First-principles data

crystal & space group & method & remark & result \\
\hline
tetragonal CrB & - & SevenNet-0 (machine-learned potential) & - & cell volume (16 atoms) 134.0 Å³ \\
zinc titanium tin nitride (Zn₃TiSn₂N₆) & No. 26 & DFT-r2SCAN & - & cell volume V 310.1 Å³; number of atoms in the cell 24 \\
La₂AgAs₂O & No. 12 & DFT-PBEsol & - & unit cell volume 518.5 Å³; number of atoms in the cell 24; volume per atom 21.60 Å³ \\
NbW4 & C2/m & r²SCAN+rVV10 & - & unit-cell volume 161.2 Å³; number of atoms in the cell 10 \\
Sc₃Rh₂Pt intermetallic & No. 123 & DFT-r2SCAN & doubtful: the k-mesh, or the interpolation on it, may be too coarse & unit cell volume (Z = 1) 101.7 Å³ \\
FrCeCdTe3 & Cmcm & r²SCAN+rVV10 & - & cell volume (Z = 4) 951.8 Å³; volume per atom 39.66 Å³ \\
GeVCSn & No. 156 & DFT-PBEsol & - & unit cell volume (4 atoms) 70.95 Å³ \\
ZnBi intermetallic & No. 61 & PET-OMat-S (machine-learned potential) & - & cell volume (Z = 8) 452.4 Å³; volume per atom 28.27 Å³ \\
Cu₃GeTe₄ & No. 121 & DFT-PBEsol & - & cell volume V 408.7 Å³; number of formula units Z 2 \\
Si6B7P7H36 & P2 & DFT-r2SCAN & - & unit cell volume 1364 Å³; number of atoms in the cell 56 \\
Ti₃ZnAl₂ intermetallic & No. 65 & HSE12s & - & unit cell volume 190.5 Å³; number of formula units Z 2; volume per atom 15.87 Å³ \\
L12 Ti₃Al & - & DFT-r2SCAN & - & volume of the unit cell (Z = 1) 66.00 Å³ \\
titanium telluride (Ti₃Te) & No. 63 & r²SCAN+SOC & - & volume of the conventional unit cell 295.9 Å³; number of formula units Z 4 \\
WN & C2/m & DFT-PBEsol & - & unit cell volume (Z = 4) 85.48 Å³ \\
Heusler MnNi₂Ge & - & MACE-MPA-0 (machine-learned potential) & - & volume of the unit cell (Z = 4) 197.2 Å³ \\
Hf₂Zr₄CB₅ & No. 156 & PET-OMat-S (machine-learned potential) & - & volume of the unit cell 170.8 Å³; number of formula units Z 1 \\
NbZn₂Ag intermetallic & No. 123 & DFT-r2SCAN & - & conventional cell volume 62.77 Å³; number of atoms in the cell 4 \\
V5Tl & Cmmm & DFT-HSE06 & - & conventional cell volume 173.4 Å³; number of formula units Z 2 \\
CoCu intermetallic & No. 141 & EAM (force field) & - & unit cell volume (Z = 4) 91.38 Å³; volume per atom 11.42 Å³ \\
zinc blende BSb & - & PBE+D3(BJ) & - & cell volume (Z = 4) 141.4 Å³; volume per atom 17.68 Å³ \\
HfCo4Ge6 & I-42m & DFT-PBEsol & - & conventional cell volume (22 atoms) 319.3 Å³ \\
SnGeO4 & I41md & r²SCAN+rVV10 & - & unit cell volume (24 atoms) 255.4 Å³ \\
BeMg4Se5 & I-4 & PBEsol+D3(BJ) & - & unit-cell volume 465.3 Å³; number of formula units Z 2 \\
ZnHgSn₂P₃Sb & No. 1 & DFT (LDA) & - & cell volume V 198.7 Å³; number of formula units Z 1 \\